Simulation summary

[HSE06] Dy2SnS5 (Pbam) (remark: 4f levels left out): theoretical smallest valence-to-conduction band separation at the same k-point = 1.03 eV, theoretical electronic band gap Eg with SOC included = 0.97 eV, theoretical spin-orbit-corrected direct band-gap energy = 1.03 eV